Calculated properties

Compound & Space group & Case & Functional & Remark & Conduction-band effective mass [m₀] \\
\hline
2H-AlN & - & at p = 4.5 GPa & DFT-PBE & - & 0.30 \\
rock-salt BaS & Fm$\bar{3}$m & ε$_{biax}$ = -1.5% in the (111) plane & DFT-r2SCAN & - & 0.44 \\
monoclinic Y$_{2}$GeSnO$_{7}$ & Cm & ε$_{biax}$ = -2.25% in the (010) plane, all other strains zero & optB88-vdW & - & 0.46 \\
rhombohedral Y$_{2}$ScGaN$_{4}$ & R$\bar{3}$m & - & DFT-PBE & - & 0.31 \\
YSc2Ga2N5 & Imm2 & on the lattice of YSc2In2N5 & DFT-PBEsol & - & 0.15 \\
monoclinic MgGeN$_{2}$ & P2$_{1}$/c & ε$_{biax}$ = +1% in the (010) plane & DFT-PBE & - & 0.23 \\
trigonal SrGaSiH & P3m1 & ε$_{biax}$ = +1.2% in the (0001) plane & DFT-PBEsol & doubtful: the gap is so narrow that the bands may be inverted & 0.28 \\
tetragonal BeZnS$_{2}$ & P$\bar{4}$m2 & - & GLLB-SC & - & 0.44 \\